Crystal & Symmetry & Method & Cell volume V (Z = 2) [Å³] \\
\hline
tetragonal Co$_{2}$Ga$_{2}$La & P4/nmm & GGA-PBEsol & 165.9 \\